According to r2SCAN, SrAgZn (Pnma) has a field gradient Vzz (Zn) of 1.86 ×10²¹ V/m², a field gradient's asymmetry (Zn) of 0.48, a quadrupole coupling size (Zn) of 5.50 MHz and a highest NQR line (Zn) of 1.58 MHz.
According to r2SCAN, elpasolite Rb$_2$KScF$_6$ has a r2SCAN gap without the coupling of 7.43 eV.
According to HSE12, the SrBiBS$_4$ (110) surface (C2/m, monoclinic) (11.2 Å film) has a surface ionization energy of 6.22 eV.
According to r2SCAN+rVV10, the (111) surface of bixbyite In2O3 (Ia-3) has a surface ionization energy of 6.46 eV. In the lab, In2O3 (Ia-3) shows a surface ionisation energy of 8.15 eV.
At the r2SCAN+rVV10 level, RbLaS2 (R-3m) (at 300 K) shows a cubic forces at classical thermal displacements percent of harmonic of 21, a four phonon percent of heat carrying phonons scattering of 9 and a tunnelling percent of conductivity of 2.
At the rev-vdW-DF2 level, As$_2$S$_2$Se (R3m, rhombohedral) (remark: doubtful) shows a hole mass (harmonic mean over directions) of 0.554 m_e.
According to r2SCAN, HfMnCo$_4$ (F$\bar{4}$3m, cubic) has a states at the Fermi level of 1.07 per eV per atom.
At the r2SCAN level, SrAu$_9$Bi$_2$ (R$\bar{3}$m, rhombohedral) shows a unscreened plasma energy of free electrons of 3.81 eV, a lowest plasmon of 10.92 eV, a plasmonic quality −ε1/ε2 at 633 nm of 0.04, a sunlight absorbed by an opaque piece of 40 %, a daylight through a 10 nm film of 22 % and a width of hyperbolic range of 0.00 eV.